DFT results

We ran r²SCAN+DMFT at 600 K with a fixed double counting, paramagnetic on IrNi11 [P-62m] (double counting: fixed, bands: r2scan, kelvin: 600) and found that its band gap of the paramagnetic state from DMFT is 0.0 eV, its maximum single-axis long-lived local moment of the paramagnetic phase from DMFT is 0.31 Bohr magnetons and its largest instantaneous local magnetic moment along one axis from DMFT is 1.04 Bohr magnetons.
We ran DFT-HSE06 on the Y(Zr)–La(Zr) complex in m-ZrO2 and found that its (0/2-) CTL above the VBM is 1.09 eV and its (0/2-) CTL below the CBM is 4.12 eV.
We ran r²SCAN shifted to the HSE06 gap on Al3Sn(BO3)4 [R32] and found that its calculated onset energy in excess of the band gap Eg is 0.01 eV, its direct absorption onset at α = 10 μm⁻¹ is 1.08 eV, its α_direct at λ = 589 nm is 0.00 per μm and its photovoltaic efficiency limit of a 0.5 μm film from direct optical transitions is 17.6 %.
When ZnFe2Ti3 [P4/mmm] (at 2.5 gigapascals) is calculated with DFT-HSE06 (remark: without LO-TO splitting), the top zone-centre optical mode is 376 cm⁻¹.